Calculated properties

r2SCAN+U run on cubic cesium manganese trifluoride finished: magnetization M = 0.00 μB per atom
r2SCAN+U run on CrWO₅ in P4/n finished: magnetization M = 0.00 μB per atom
DFT (r2SCAN) run on MgHfN₂ in I4₁/amd finished: magnetization M = 0.00 μB per atom
optB88-vdW run on LuCo₂ in I4₁/amd finished: magnetization M = 0.52 μB per atom
DFT (r2SCAN) run on Zr₅MnSb₃ in P6̄2m finished: magnetization M = 0.00 μB per atom
r2SCAN+U+rVV10 run on NaFeBr₄ in P4̄2c finished: magnetization M = 0.00 μB per atom
r2SCAN+rVV10 run on Ag16Hg7NiSn8Se8S24 in Cm finished: magnetization M = 0.00 μB per atom
DFT (r2SCAN) run on CoGeS in P2₁/c finished: magnetization M = 0.00 μB per atom
r2SCAN+rVV10 run on β-GeS2 in P21/c finished: magnetization M = 0.00 μB per atom
DFT (r2SCAN) run on Be4HfN4 in R3m finished: magnetization M = 0.00 μB per atom
DFT (r2SCAN) run on CaMnIrSi₂ in I4̄m2 finished: magnetization M = 0.54 μB per atom
r2SCAN+rVV10 run on Zn₃GaS₄Br in I4̄ finished: magnetization M = 0.00 μB per atom
DFT (r2SCAN) run on Ba₃PtO₆ in C2/m finished: magnetization M = 0.20 μB per atom
r2SCAN+U+rVV10 run on YCu₂Br₆ in C2/c finished: magnetization M = 0.00 μB per atom
DFT (r2SCAN) run on Fe2NbIn in P4/mmm finished: magnetization M = 0.00 μB per atom
r2SCAN+U run on MgMn₄O₈ in Pc finished: magnetization M = 0.23 μB per atom